Simulation summary

Crystal  Space group  Case  Theory  Remark  Result  measured
Bi4MgO8  P-1  holes  r2SCAN+SOC  The undoped crystal's own electrons and holes change the coefficient by 10 μV/K or more up to 10¹⁹ per cm³ at 900 K, and the second set's often at heavier doping and lower temperature too. Those values hang on the gap, and on giving electrons and holes the same relaxation time. r2SCAN usually makes a gap too narrow. HSE06 gives these bands a gap of 1.68 eV  S (300 K, doping 1e+18 cm⁻³) 639 μV K⁻¹; S (300 K, doping 1e+19 cm⁻³) 442 μV K⁻¹; S (300 K, doping 1e+20 cm⁻³) 254 μV K⁻¹; S (300 K, doping 1e+21 cm⁻³) 102 μV K⁻¹  -
monoclinic AsSBr  P2_1/c, no. 14  -  HSE06  -  calculated energy band gap 2.77 eV  AsSBr (phase not stated): band gap = 2.5 eV (temperature dependence of conductivity)
trigonal ordered Ba0.5Sr0.5Si2  P-3m1, no. 164  -  r2SCAN  -  enthalpy of formation -0.42 eV/atom  -
cubic Y7In  Fm-3m, no. 225  -  r2SCAN  -  bulk modulus B_0 43 GPa  -
orthorhombic Ba3Zn9Ga2  Immm, no. 71  -  r2SCAN  -  ρλ along the worst axis 37.5 ×10⁻¹⁶ Ω m²  -
orthorhombic Ge4Se9  Pca2_1, no. 29  O substituting for Se (OSe), site at 0.15 0.3 0.09, multiplicity 4, Wyckoff letter a  r2SCAN+rVV10 with HSE06 band edges  further charges may be stable  E(0/-2) - E_VBM 2.21 eV; E_CBM - E(0/-2) 0.07 eV  -
triclinic CaGe2O5  P-1, no. 2  N substituting for O (NO), Wyckoff position 2i (0.38, 0.23, 0.07), at the chemical potential limit that most favours the defect  r2SCAN with HSE06 band edges  -  defect formation energy E^f for a mid-gap Fermi level 2.83 eV  -
monoclinic Sc6Ir2O  P2_1/c, no. 14  iridium-193 Mössbauer spectra  r2SCAN  -  Ir isomer shift δ (vs. Ir metal) 2.58 mm/s  -
tetragonal Ag2MnSnS4  I-4, no. 82  -  r2SCAN and HSE06  -  ε_s 8.5  -
CuOs2O6  Immm  -  r2SCAN+U  -  maximum magnetic moment on an individual atom 0.85 μ_B; saturation magnetization 0.00 T; abs(P(E_F)) 0.00 %; lowest energy among non-FM spin configurations, referenced to FM -55 meV per magnetic atom  -
tetragonal Y2Ir4CuGa3  P-4m2, no. 115  -  r2SCAN  -  avg. Bader charge (Y) 1.87 e; avg. Bader charge (Ir) -1.26 e; avg. Bader charge (Cu) 0.06 e; avg. Bader charge (Ga) 0.42 e  -
ZrVS3Se  Pm  -0.75% uniaxial strain along [010]  rVV10  -  density of states within about 0.2 eV of the Fermi energy 0.487 states/eV per atom; spin polarization ratio near the Fermi energy 86.16 %; largest local magnetic moment (spin contribution) 1.065 μ_B; strain energy E_s 0.378 meV atom⁻¹; axial stress under uniaxial loading (tensile positive) -0.794 GPa  -
tetragonal Zr2IrSi2  P4/mbm, no. 127  -  PBEsol+SOC  -  resistivity ρ_a at room temperature 110 uOhm cm; resistivity parallel to c at room temperature 52 uOhm cm  -
trigonal CdMgSSe  P3m1, no. 156  -  r2SCAN  -  lowest zone-center optical phonon frequency (negative if imaginary) 27.03 cm-1; mean clamped-ion dielectric constant 4.783; zero-frequency electronic refractive index (directional average) 2.187; optical birefringence (extraordinary minus ordinary) 0.016  -
β-Ga2O3  -  diffusion of interstitial Pt, doubly positive  r2SCAN  this method missed its lab check  migration energy E_m parallel to [0 1 0] 1.21 eV  -
monoclinic BaSmCl5  C2/c, no. 15  -  r2SCAN+rVV10  -  V/N 25.9 A^3/atom  -
Sc3VO  P4/mmm  -  r2SCAN+SOC  -  orbital moment per V atom (M ∥ c) -0.024 μ_B; m_L(V) with spins along the a direction -0.024 μ_B  -
triclinic MgAuO2  P-1, no. 2  -  r2SCAN  -  stiffness matrix element C11 162 GPa; stiffness matrix element C12 130 GPa; stiffness matrix element C13 109 GPa; stiffness matrix element C22 200 GPa; stiffness matrix element C23 102 GPa; stiffness matrix element C33 233 GPa  -
triclinic Mg2B2O5  P-1, no. 2  C substituting for O (CO), 2i site at (0.06, 0.86, 0.3)  HSE06  further charges may be stable  E(0/-1) - E_VBM 3.12 eV; E_CBM - E(0/-1) 4.05 eV; E(-1/-2) - E_VBM 5.40 eV; E_CBM - E(-1/-2) 1.77 eV  -
orthorhombic Cr3PdB3  Cmcm, no. 63  -  r2SCAN  -  shear modulus G 126 GPa; elastic modulus 302 GPa; Poisson's ratio (μ) 0.20; D_calc 6.96 g/cm³; hydrostatic bulk modulus 168 GPa; universal anisotropy index A^U 0.76  -
tetragonal BaCa2LaCu  P4/mmm, no. 123  -  r2SCAN  -  ρλ along the worst axis 32.9 ×10⁻¹⁶ Ω m²  -
tetragonal TiTaC2  P4mm, no. 99  W substituting for Ta (WTa) (site 1 of 3), 1-in-12 replacement  HSE12s  -  density of states within about 0.4 eV of the Fermi energy 0.216 states/eV per atom  -
orthorhombic MnRh  Cmmm, no. 65  -  r2SCAN  -  Mn 3d PDOS at E_F (states/eV/Mn atom) 0.39; Rh 4d PDOS at E_F (states/eV/Rh atom) 0.81  -
Lu2Ge2O7  P41212  -  r2SCAN  without LO-TO splitting  highest optical phonon frequency at Γ 902 cm-1  -